Calculated properties

| formula | symmetry | theory | hull distance [meV atom⁻¹] | cohesive energy per atom [eV atom⁻¹] | DOS(EF) [per eV per atom] | γ_band [mJ/(mol K²)] | mass density [g/cm³] |
|---|---|---|---|---|---|---|---|
| monoclinic manganese palladium germanide Mn2Pd3Ge | C2/m | r2SCAN meta-GGA | 56 | 4.22 | 0.46 | 6.48 | 9.37 |